Formula & Symmetry & Functional & Result \\
\hline
ordered Zr₀.₇₅Ti₀.₂₅SiO₄ & C2, monoclinic & MACE-MPA-0+D3(BJ) (machine-learned potential) & volume of the conventional unit cell 469.8 Å³; number of atoms in the cell 48 \\
2H-ScCuO₂ & P6₃/mmc, hexagonal & SevenNet-0 (machine-learned potential) & volume of the conventional unit cell (8 atoms) 104.4 Å³ \\